Simulation summary

Task: estimate the r2SCAN+U result for KCr(C<sub>2</sub>O<sub>4</sub>)<sub>2</sub>·2H<sub>2</sub>O (space group C2/m, #12).
Answer: V<sub>zz</sub>(C) 3.46 ×10²¹ V/m² and asymmetry parameter η of the C EFG tensor 0.66

Q: What does WC give for Ba<sub>2</sub>SrZnS<sub>4</sub> (space group Cmmm, #65)?
A: The hole eff. mass (directional harmonic avg.) is 0.510 m_0.

Task: estimate the BLYP result for VRuRhZn (space group F-43m).
Answer: volume per atom 14.2 A^3/atom

Q: What does HISS give for the (001) face of MgHgO<sub>2</sub> (space group C2/c, #15) (10.7 Å thin film)?
A: The calculated lowest direct bandgap is 4.756 eV.

Q: What does AFQMC on cohesion (with the RPA's size correction) give for ZnBeSi<sub>2</sub>N<sub>4</sub> (space group Pc, #7)?
A: The E<sub>coh</sub> (AFQMC) is 5.40 eV per atom and the correlation fraction of the cohesive energy (E<sub>coh</sub>^corr/E<sub>coh</sub>) is 37 %.

Q: What does HSE06+SOC give for AgCd<sub>2</sub>AlTe<sub>4</sub> (space group I-42m, #121)?
A: The Seebeck coefficient along a at zero doping and T = 900 K is -595 μV/K and the Seebeck tensor component S<sub>cc</sub> at 900 K without doping is -565 μV/K.

Task: estimate the DFT (PBEsol) result for In<sub>4</sub>P<sub>3</sub>Bi (space group Amm2, #38).
Answer: calculated E<sub>g</sub> 0.00 eV

Task: estimate the DFT (r2SCAN) result for MgCuGe (space group P4/nmm).
Answer: calculated E<sub>g</sub> 0.00 eV

Q: What does rVV10 give for WHf<sub>3</sub>S<sub>8</sub> (space group P-6m2, #187)?
A: The electronic DOS in a window of about ±0.4 eV centered on the Fermi energy is 0.253 states/eV per atom.

Task: estimate the r2SCAN+rVV10 result for C9H6DyN3O7 (space group P-1).
Answer: stiffness coefficient c<sub>45</sub> 1.7 GPa, stiffness coefficient c<sub>46</sub> 3.9 GPa and stiffness coefficient c<sub>56</sub> 0.4 GPa

Task: estimate the DFT (r2SCAN) result for FePdAl2 (space group P4/mmm).
Answer: avg. Bader charge (Fe) -2.04 e, avg. Bader charge (Pd) -1.56 e and avg. Bader charge (Al) 1.80 e

Task: estimate the r2SCAN with HSE06 band edges result for a V<sub>Mg</sub> center in MgPd<sub>2</sub>PtO<sub>6</sub> (space group Cmmm, #65) (in equilibrium with the host's decomposition products).
Answer: defect formation energy at the valence band maximum (q = 0) 2.50 eV, defect formation energy at the valence band maximum (q = -1) 2.52 eV and defect formation energy at the valence band maximum (q = -2) 2.56 eV

Task: estimate the r2SCAN+rVV10 result for Ga<sub>2</sub>PoSe<sub>2</sub> (space group I4<sub>1</sub>md, #109).
Answer: effective mass of electrons 0.35 m_0

Q: What does r2SCAN+rVV10 give for La<sub>4</sub>FeBi<sub>2</sub> (space group I4/mmm, #139)?
A: The density of states at the Fermi energy is 0.68 per eV per atom.

Task: estimate the DFT (r2SCAN) result for Ca<sub>3</sub>Pd<sub>7</sub>P<sub>4</sub> (space group C2/m, #12).
Answer: ε<sub>2</sub>^inter(0.5 eV) 59, ε<sub>2</sub>^inter(0.75 eV) 39, ε<sub>2</sub>^inter(1 eV) 27, ε<sub>2</sub>^inter(1.25 eV) 20, ε<sub>2</sub>^inter(1.5 eV) 15 and ε<sub>2</sub>^inter(2 eV) 13

Q: What does DFT (r2SCAN) give for ErFe4B (space group P6/mmm) (remark: metallic, and in good metals electrons carry most of the heat)?
A: The electronic thermal conductivity at 300 K from the Wiedemann–Franz law (PBEsol) is 24 W/m·K, the bulk/shear modulus ratio is 1.71, the longitudinal wave speed c<sub>L</sub> is 5.69 km s⁻¹, the S-wave velocity V<sub>S</sub> is 3.26 km s⁻¹, the Debye-averaged speed of sound is 3.63 km s⁻¹, the Debye temperature θ<sub>D</sub> is 460 K and the minimum lattice thermal conductivity κ<sub>min</sub> is 1.2 W/m·K.

Task: estimate the DFT (r2SCAN) result for SrCaYAgSe<sub>4</sub> (space group P2/m, #10) ((001) in-plane biaxial strain of -0.8%) (remark: without LO-TO splitting).
Answer: maximum zone-center phonon frequency (no LO-TO splitting) 233 cm^-1

Q: What does DFT (r2SCAN) give for GaAl<sub>2</sub>C (space group P-3m1, #164)?
A: The E<sub>form</sub> is 0.07 eV per atom.

Q: What does DFT (r2SCAN) give for W<sub>2</sub>Ta (space group Cmcm, #63) (cell parameters taken from W<sub>2</sub>Mo)?
A: The lowest optical phonon frequency at Γ (imaginary shown as negative) is 130.4 cm^-1.

Q: What does DFT (r2SCAN) give for Sc4SiPSe2 (space group P2/m)?
A: The scandium 3d density of states at the Fermi energy per eV per scandium atom is 0.42, the silicon 3p density of states at the Fermi energy per eV per silicon atom is 0.085, the phosphorus 3p density of states at the Fermi energy per eV per phosphorus atom is 0.045 and the selenium 4p density of states at the Fermi energy per eV per selenium atom is 0.050.

Task: estimate the r2SCAN+U result for K<sub>2</sub>NiWO<sub>2</sub>(PO<sub>4</sub>)<sub>2</sub> (space group P4<sub>1</sub>2<sub>1</sub>2, #92).
Answer: bulk/shear modulus ratio 1.70, longitudinal wave speed c<sub>L</sub> 6.01 km s⁻¹, S-wave velocity V<sub>S</sub> 3.45 km s⁻¹, Debye-averaged speed of sound 3.83 km s⁻¹, Debye temperature θ<sub>D</sub> 472 K and minimum lattice thermal conductivity κ<sub>min</sub> 1.2 W/m·K

Task: estimate the DFT (r2SCAN) result for Pd<sub>2</sub>NiSi (space group Cmcm, #63).
Answer: ε<sub>2</sub>^inter(0.5 eV) 48, ε<sub>2</sub>^inter(0.75 eV) 44, ε<sub>2</sub>^inter(1 eV) 33, ε<sub>2</sub>^inter(1.25 eV) 26, ε<sub>2</sub>^inter(1.5 eV) 22 and ε<sub>2</sub>^inter(2 eV) 17

Q: What does TM give for an Al<sub>Nb</sub><sup>0</sup> center (15-fold site) in Nb<sub>3</sub>AlC (space group Cmcm, #63) (vs. pure elements, 30 atoms/cell) (remark: doubtful: it includes the strain energy of another functional's geometry)?
A: The formation energy E<sub>f</sub> is 1.46 eV.

Task: estimate the DFT (r2SCAN) result for Ca<sub>2</sub>Cu<sub>2</sub>Sn (space group Immm, #71).
Answer: volume per atom 21.9 A^3/atom